Calculated properties

With DFT-HSE06, we obtain for gallium aluminum nitride (Ga3AlN4) (space group Pm) a valence band complexity factor Nv*K* from HSE06 of 1.4, a HSE06 hole effective mass along the lightest direction of 0.96 m0, a largest eigenvalue of the HSE06 hole effective mass tensor of 2.11 m0, a smallest HSE06 direct gap between the top two valence bands near the band edge of 0.00 eV, an assured Nv*K* for holes (HSE06) of 1.4 and an assured hole DOS mass mdh calculated with the HSE06 hybrid functional of 1.73 m0.
Calculations on Ag2CdSnTe2Se2 (space group C2) with DFT-HSE06 yield a valence band complexity factor Nv*K* from HSE06 of 0.8, a HSE06 hole effective mass along the lightest direction of 0.53 m0, a largest eigenvalue of the HSE06 hole effective mass tensor of 0.75 m0, a smallest HSE06 direct gap between the top two valence bands near the band edge of 0.06 eV, an assured Nv*K* for holes (HSE06) of 0.8 and an assured hole DOS mass mdh calculated with the HSE06 hybrid functional of 0.53 m0.